Formula & Space group & Theory & Non-polar reference's energy above the crystal [meV/atom] \\
\hline
PrSiP$_{3}$ & Pna2$_{1}$ & DFT-r2SCAN & 130 \\